Calculated properties

double perovskite CoFeLa₂O₆ (space group No. 148); r²SCAN; unit cell volume (hexagonal axes): 344.3 Å³; number of atoms in the cell: 30; volume per atom: 11.48 Å³
tetragonal Al₂Ga₃PdFe₃Li (space group No. 129); GGA-PBEsol; unit cell volume: 249.6 Å³; number of atoms in the cell: 20
triclinic WNb₂TaO₈ (space group No. 2); PET-OMat-S (machine-learned potential); unit cell volume (Z = 1): 148.4 Å³; volume per atom: 12.36 Å³
tetragonal ScCeSi (space group No. 139); r²SCAN (remark: doubtful: the cell isn't fully relaxed); unit cell volume: 286.5 Å³; number of atoms in the cell: 12